Simulation summary

- PbRu₂O₆ in P3̄1m, at the lattice parameters of PbMn₂O₆: DFT (r2SCAN) lowest q = 0 optical phonon frequency ν_opt (minus sign if imaginary) -202.0 cm-1
- Cs₆CaSn₈ (210) in Pa3̄: DFT (r2SCAN) surface formation energy 0.23 J m⁻²
- TiV₂O₄ in Fd3̄m, start: r²SCAN: spin-polarised G₀W₀@r²SCAN (with PBEsol+U's spin-orbit coupling added) E_g (r²SCAN+G₀W₀+SOC) 1.22 eV, conduction band edge spin splitting (r2SCAN+G0W0 with SOC) 0.00 eV, spin-orbit-corrected offset of the lowest empty d level above E_C in single-shot GW starting from r2SCAN 0.00 eV
- Ni₃InSn₅ in C2/m: DFT (r2SCAN) calculated band gap 0.00 eV
- Cu2Co3O8 in P-1: r²SCAN+U shortest Co–O bond length 1.82 Å, shortest Cu–O bond length 1.90 Å
- Zr₅In₃ in Cmmm: DFT (r2SCAN) zirconium 4d density of states at the Fermi energy per eV per zirconium atom 0.99, indium 5s density of states at the Fermi energy per eV per indium atom 0.018, indium 5p density of states at the Fermi energy per eV per indium atom 0.24
- FrReBr6 in C2/c: r²SCAN+rVV10 plasma frequency 0.81 eV, Fermi velocity v_F (rms) 1.24 ×10⁵ m/s, figure of merit ρ_0λ 99.4 ×10⁻¹⁶ Ω m², plasma frequency along the direction where it is lowest 0.44 eV, plasma frequency along the direction where it is highest 1.01 eV, resistivity scaling figure of merit ρλ for the best axis 63.8 ×10⁻¹⁶ Ω m²
- Ruddlesden-Popper distrontium titanate: DFT (r2SCAN) D_calc 4.985 g/cm3, ⟨d_NN⟩ 2.113 Å, lattice parameter a 3.894 Å, length of lattice vector c 12.61 Å, mean Ti-site bond distance (CN = 6) 1.962 Å [measured: density = 4.7 g/cm³, a = 3.88, c = 12.6 Å (K2NiF4 type, X-ray diffraction)]
- K2NpPuS4 in P2/m: r²SCAN+rVV10 shifted to the HSE06 gap static refractive index n(0) 2.41, high-frequency dielectric constant 5.82, refractive index at 589 nm 2.42, long-wavelength refractive-index anisotropy 0.450, Δn(589 nm) 0.543, absorption threshold for vertical transitions at α = 1 μm⁻¹ 1.58 eV
- CaSb3O7 in Pc, no spin: DFT (r2SCAN) average volume per atom 14.8 Å³/atom
- Sn₂TaS₂ in P6₃/mmc: r²SCAN+rVV10 barycentre of the filled part of the S 3p band referenced to the Fermi energy -3.54 eV
- Al₂B₃P₄As in R3m, under biaxial strain of -3% in the (0001) plane: DFT (PBEsol) E_strained − E_unstrained 20.82 meV atom⁻¹, direction-averaged in-plane stress σ_ip (positive for tension) -6.753 GPa
- As₂Te₂S in P1̄: hybrid DFT (HSE06) calculated E_g^dir 0.94 eV, calculated E_g^SOC 0.75 eV, calculated min. direct gap (incl. SOC) 0.91 eV
- zircon scandium orthovanadate, interstitial H: r²SCAN with HSE06 band edges (remark: further charges may be stable) charge-state transition level (+1/0) referenced to the VBM 3.15 eV, charge-state transition level (+1/0) under the CBM 1.01 eV
- InSiSe₃ in P3̄1m: G₀W₀@r²SCAN calculated E_g (G0W0) 1.87 eV
- Y₂Sc in C2/m: DFT (r2SCAN) elastic stiffness constant C11 83.1 GPa, elastic stiffness constant C12 21.5 GPa, elastic stiffness constant C13 23.7 GPa, elastic stiffness constant C22 88.9 GPa, elastic stiffness constant C23 30.1 GPa, elastic stiffness constant C33 85.5 GPa